| Crystal | Symmetry | Theory | Remark | Result |
|---|---|---|---|---|
| LaY6Ni3 | No. 36 | r2SCAN meta-GGA | - | energy above hull 53 meV/atom; cohesive energy 4.44 eV/atom; states at Fermi level 0.77 per eV per atom; unenhanced Sommerfeld coefficient 18.1 mJ/(mol K²); density 5.48 g/cm³ |
| CaNiRuB2 | I-4m2 | r2SCAN meta-GGA | - | energy above hull 0.0 meV/atom; cohesive energy 5.54 eV/atom; states at Fermi level 0.14 per eV per atom; unenhanced Sommerfeld coefficient 1.60 mJ/(mol K²); density 5.36 g/cm³ |
| La4Co3MnO12 | P-1 | r2SCAN meta-GGA | - | energy above hull 6 meV/atom; cohesive energy 6.05 eV/atom; states at Fermi level 0.33 per eV per atom; unenhanced Sommerfeld coefficient 15.6 mJ/(mol K²); density 7.05 g/cm³ |
| DyPtGa | No. 62 | r2SCAN meta-GGA | 4f levels left out | energy above hull 0.0 meV/atom; states at Fermi level 0.49 per eV per atom; unenhanced Sommerfeld coefficient 3.48 mJ/(mol K²); density 12.27 g/cm³; formation energy with spin-orbit coupling -1.210 eV/atom |
| LaGa3 | No. 194 | r2SCAN meta-GGA | - | energy above hull 27 meV/atom; cohesive energy 3.77 eV/atom; states at Fermi level 0.30 per eV per atom; unenhanced Sommerfeld coefficient 2.84 mJ/(mol K²); density 6.68 g/cm³ |
| TiPd6Au2 | No. 69 | r2SCAN meta-GGA | - | energy above hull 11 meV/atom; cohesive energy 4.37 eV/atom; states at Fermi level 0.43 per eV per atom; unenhanced Sommerfeld coefficient 9.18 mJ/(mol K²); density 12.93 g/cm³; formation energy with spin-orbit coupling -0.366 eV/atom |
| SmPt4In | F-43m | r2SCAN meta-GGA | 4f levels left out | energy above hull 0.0 meV/atom; states at Fermi level 0.56 per eV per atom; unenhanced Sommerfeld coefficient 7.86 mJ/(mol K²); density 15.67 g/cm³; formation energy with spin-orbit coupling -0.858 eV/atom |
| Sc4Al3Sn | No. 25 | r2SCAN meta-GGA | - | energy above hull 125 meV/atom; cohesive energy 4.23 eV/atom; states at Fermi level 0.82 per eV per atom; unenhanced Sommerfeld coefficient 15.36 mJ/(mol K²); density 3.59 g/cm³; formation energy with spin-orbit coupling -0.458 eV/atom |
| Hf2Ti4Sn3N3 | No. 15 | r2SCAN meta-GGA | - | energy above hull 50 meV/atom; cohesive energy 5.76 eV/atom; states at Fermi level 0.58 per eV per atom; unenhanced Sommerfeld coefficient 16.4 mJ/(mol K²); density 8.65 g/cm³; formation energy with spin-orbit coupling -1.125 eV/atom |
| Y2MgAu3Al4 | No. 115 | r2SCAN meta-GGA | - | energy above hull 46 meV/atom; cohesive energy 4.15 eV/atom; states at Fermi level 0.42 per eV per atom; unenhanced Sommerfeld coefficient 9.9 mJ/(mol K²); density 7.56 g/cm³; formation energy with spin-orbit coupling -0.719 eV/atom |
| La4MgIr | No. 216 | r2SCAN meta-GGA | - | energy above hull 0.0 meV/atom; cohesive energy 4.52 eV/atom; states at Fermi level 0.82 per eV per atom; unenhanced Sommerfeld coefficient 11.64 mJ/(mol K²); density 6.85 g/cm³; formation energy with spin-orbit coupling -0.420 eV/atom |
| Nb3MoMn2 | No. 123 | r2SCAN meta-GGA | - | energy above hull 82 meV/atom; cohesive energy 5.22 eV/atom; states at Fermi level 0.57 per eV per atom; unenhanced Sommerfeld coefficient 8.04 mJ/(mol K²); density 8.46 g/cm³ |